Crystal	Symmetry	Theory	net magnetic moment μ [μB per atom]
Ti6ZnGa2	C2/m	r2SCAN	0.00
WBe$_{3}$O$_{6}$	R3, No. 146	r2SCAN	0.00